Calculated properties

- AgCo7 (P4/mmm): vdW-DF-cx (remark: another spin order may be lower) total spin moment 11.39 μB per formula unit
- CaRhCu (Pnma): r2SCAN+rVV10 net magnetic moment per formula unit 0.00 μB
- Hg2PdF4 (Immm): optB86b-vdW net moment per formula unit 0.00 μB
- Lu2Te3 (Fddd): r2SCAN+rVV10 total spin moment 0.00 μB/formula unit
- TaVMoO6 (P-31c): r2SCAN+U net moment 4.00 μB/formula unit
- Mo4TlB4 (Immm): DFT (r2SCAN) total spin moment 0.00 μB per formula unit
- Sc2GeSe2 (P4/nmm): DFT (r2SCAN) magnetic moment per formula unit 0.00 μB
- ZnTaNbO6 (P21212): DFT (r2SCAN) total spin moment 0.00 μB/formula unit
- Li4IrO4 (Cm): DFT (r2SCAN) (remark: the magnetic order is undecided) total magnetic moment per formula unit 0.14 μB
- Sr5P8 (C2/m): r2SCAN+rVV10 total spin moment 0.00 μB per formula unit
- Eu3Sb4S9 (Pnma): r2SCAN+rVV10 net magnetic moment 20.69 μB/formula unit
- PrSbTe (P4/nmm): DFT (r2SCAN) (remark: 4f moments left out) net magnetic moment 0.00 μB per formula unit
- Sc3Mg4Al (P4mm): DFT (r2SCAN) total spin moment per formula unit 0.05 μB
- 1T-niobium diselenide (P-3m1): vdW-DF-cx net moment 0.00 μB per formula unit
- Mn2YNbO6 (Cc): DFT (PBE) (remark: another spin order may be lower) net magnetic moment 10.0 μB per formula unit
- Co3Pd2 (C2/m): LDA (VWN) (remark: another spin order may be lower) net moment 5.91 μB/formula unit
- MnRhTiTe4 (P1): DFT (r2SCAN) net moment per formula unit 0.74 μB
- Ni15Zn4Ge (P4/mmm): DFT (r2SCAN) magnetic moment per formula unit 6.37 μB
- CeIr2Sn2 (P4/nmm): DFT (r2SCAN) (remark: other calculations of this phase find no net moment) net magnetic moment per formula unit 1.02 μB
- Li3VSe4 (Imm2): BEEF-vdW total magnetic moment per formula unit 0.49 μB
- YBiS3 (Pnma): r2SCAN+rVV10 total spin moment 0.00 μB per formula unit
- MgMnVO3 (P3m1): DFT (r2SCAN) magnetic moment per formula unit 0.00 μB
- KNaTeO3 (P-3): DFT (r2SCAN) total magnetic moment per formula unit 0.00 μB
- LiMgCuGe (F-43m): DFT (PBE) magnetic moment 0.00 μB/formula unit